Simulation summary

[r2SCAN] cubic RbPtSb (space group P213, #198): magnetic moment per atom = 0.00 Bohr magnetons per atom
[r2SCAN] monoclinic Tl2Pb2NpO6 (space group C2/m, #12): magnetic moment per atom = 0.09 Bohr magnetons per atom
[r2SCAN] tetragonal Ti5NiRu4 (space group P4/mmm, #123): magnetic moment per atom = 0.00 Bohr magnetons per atom
[r²SCAN+U] CsV2F6 (space group Imma): magnetic moment per atom = 0.56 Bohr magnetons per atom